Computed values

tetragonal MnAgAuGa [P-4m2] / r2SCAN / log-log slope of magnetic moment versus volume: 0.34 / bulk modulus B: 109 GPa
orthorhombic EuAl3AmO7 [Cmm2] / HSE06 / calculated band gap: 0.22 eV
CdCoOS [P4/nmm], (100) surface, 11.2 Å film / PBEsol / density of states within about 0.2 eV of the Fermi energy: 0.565 states/eV per atom / spin polarisation of the electronic states near the Fermi level: -46.39 % / largest single-site spin moment (m_max): 2.085 μ_B
monolayer MoTe2 on AuAl2(111) / r²SCAN+rVV10 / work of adhesion W_adh for rigid separation: 0.628 J m-2 / monolayer–substrate separation: 2.77 Å / contact work function: 4.46 eV
orthorhombic InGaPSb [P2221] / vdW-DF3-opt2 / cell volume per atom: 27.4 Å³/atom
orthorhombic Nb2Mo4Si5 [Ibam] / r2SCAN / product of resistivity and electron mean free path along the least favourable axis: 35.5 ×10⁻¹⁶ Ω m²
tetragonal Rb2CuBr5 [I4mm] / r²SCAN+rVV10 / mass density: 4.04 g/cm^3 / formation energy with respect to competing phases: 33 meV per atom / cohesive energy: 2.80 eV per atom
BiSb3O6 [Pnma] / HSE06 / calculated band gap: 3.86 eV
cubic Rb2InBiCl6 [Fm-3m] / MGGAC / photon energy at which the absorption coefficient reaches 10 μm⁻¹: 2.455 eV / reflectance (589 nm): 15.92 % / n at 589 nm: 2.279 / optical constant k at λ = 589 nm: 0.301 / n at 193 nm: 1.626 / optical constant k at λ = 193 nm: 0.792
orthorhombic La2Cu2Al [Immm] / r2SCAN / product of resistivity and electron mean free path along the least favourable axis: 16.5 ×10⁻¹⁶ Ω m²
orthorhombic YF3(101) with a cubic CdF2(111) overlayer / r²SCAN+rVV10 with HSE06 band edges / Ev(film) - Ev(substrate): 1.20 eV / Ec(film) - Ec(substrate): -3.89 eV
rhombohedral Sc2NO [R-3m] / HSE06 / density of states within about 0.4 eV of the Fermi energy: 0.214 states/eV per atom
aluminum barium oxynitride glass (Ba/(Al+Ba) = 0.39, N/(N+O) = 0.17) / r²SCAN+rVV10 (remark: a learned potential made the glass) / κ_min (Cahill-Pohl, 300 K): 0.84 W/(m K) / Cahill minimum lattice thermal conductivity κ_min at high temperature: 0.93 W/(m K) / longitudinal sound speed cL: 5.10 km/s / shear wave speed: 2.69 km/s
monoclinic Ba2SrGa2As4 [C2/m] / r²SCAN+rVV10 (remark: may be too low, without LO-TO splitting) / phonon cutoff frequency: 259 cm^-1
trigonal MgZnO2 [P3m1] / r2SCAN / bulk modulus B0: 137 GPa
chalcopyrite CuGaTe2 [I-42d], +3% uniaxial strain along [100] / HSE06 / unit-cell parameter c: 11.91 Å / mass density: 5.777 g/cm^3 / average nearest-neighbour interatomic distance: 2.618 Å / shortest bond length from Te to its first coordination sphere: 2.607 Å / d_max from Te to its first coordination shell: 2.650 Å / ⟨ε⊥⟩: -0.983 % [measured: unstrained CuGaTe2 (chalcopyrite, I-42d): a = 6.013, c = 11.93 Å (298 K), density 5.99 g/cm³]
BaLuSi4N7 [P63mc] / r2SCAN / electron DOS effective mass: 0.84 mₑ / 300 K effective density of conduction-band states NC: 1.9e+19 per cm³ / energy offset of the second conduction band from the first: 0.00 eV / hole eff. mass: 2.0 mₑ / density-of-states mass md* for holes: 5.5 mₑ / effective density of states in the valence band at 300 K: 3.2e+20 per cm³
monoclinic La6Cr6O17 (312) surface [C2] / r²SCAN+U / surface formation energy: 1.40 J m-2
TaHfInC [P-6m2] / r2SCAN / basal-plane ρe-ph at 300 K: 24.51 μΩ cm / ρph(300 K) along c: 42.78 μΩ cm / total EPC strength λ: 0.299 / electronic MFP λe (T = 300 K): 8.493 nm
triclinic V7(PO4)6 [P-1] / r²SCAN+U / elastic constant C44: 68.7 GPa / elastic constant C55: 55.8 GPa / elastic constant C66: 58.2 GPa / elastic constant C14: -12.0 GPa / elastic constant C15: -19.7 GPa / elastic constant C16: -1.3 GPa
orthorhombic La(CN2)F [Cmcm], at 300 K / r2SCAN / force from third-order IFCs as % of that from second-order IFCs at classical thermal displacements: 16 / percent of heat-carrying phonon scattering due to four-phonon processes: 12 / 100 × κC/(κP + κC): 11
trigonal V3WSi2C2 [P3m1] / PBEsol (remark: without LO-TO splitting) / top zone-centre optical mode: 672 cm^-1
rhombohedral Ca6Zr7Tc(BO3)14 [R-3] / r2SCAN / Young's modulus E: 147 GPa
tetragonal MnNiZn6 [I4/mmm] / LDA / density of states within about 0.4 eV of the Fermi energy: 0.413 states/eV per atom / largest single-site spin moment (m_max): 2.385 μ_B
monoclinic AsSe2 [C2] / r²SCAN + spin-orbit coupling / relaxation-time-normalized electrical conductivity of the undoped crystal along its most conductive axis at 600 K: 7e-05 ×10¹⁸ per Ω m s / relaxation-time-normalized electrical conductivity of the undoped crystal along its most conductive axis at 900 K: 0.0078 ×10¹⁸ per Ω m s / intrinsic conductivity per relaxation time σ/τ at 600 K along the second most conductive axis: 6.2e-05 ×10¹⁸ per Ω m s / intrinsic conductivity per relaxation time σ/τ at 900 K along the second most conductive axis: 0.0066 ×10¹⁸ per Ω m s / undoped electrical conductivity over relaxation time along the third principal axis at 600 K: 2.2e-05 ×10¹⁸ per Ω m s / undoped electrical conductivity over relaxation time along the third principal axis at 900 K: 0.0022 ×10¹⁸ per Ω m s
rhombohedral Au6GaSn [R-3] / r2SCAN / gold 5d occupation number per atom: 9.7 / occupied Au 5d band center relative to the Fermi level: -4.83 eV / gallium 4s occupation number per atom: 1.4 / occupied Ga 4s band center relative to the Fermi level: -7.05 eV / gallium 4p occupation number per atom: 2.4 / occupied Ga 4p band center relative to the Fermi level: -4.42 eV
titanium dioxide-B, Li_{i} center / r²SCAN with HSE06 band edges (remark: further charges may be stable) / N_unpaired (q = +1): 0.00 / N_unpaired (q = 0): 1
orthorhombic SiC (silicon carbide) [Pbam] / r2SCAN / enthalpy of formation: -0.24 eV per atom [measured: SiC (3C, F-43m): formation enthalpy -62.7 kJ/mol (298 K)]
RbAgCmTe3 [Cmcm] / r²SCAN+rVV10 / DOS at EF: 0.55 per eV per atom
hexagonal Mg2HfZn6 [P6/mmm] / SevenNet-l3i5 (machine-learned potential) (remark: without LO-TO splitting) / top zone-centre optical mode: 202 cm^-1
BeInAlTeSe3 [P1], at 3 GPa / r2SCAN / d_max from Se to its first coordination shell: 2.589 Å / ΔV/V0: -5.926 %
rhombohedral Ba2TlIO6 [R-3] / MACE-MPA-0 (machine-learned potential) / Hill-averaged shear modulus GH: 10.30 GPa / Young's modulus (Voigt–Reuss–Hill average): 29.47 GPa / Poisson's ratio (Voigt–Reuss–Hill average): 0.431 / longitudinal sound velocity vl (polycrystalline): 3.622 km/s / polycrystalline transverse sound velocity: 1.265 km/s / Debye temperature from elastic constants: 163.0 K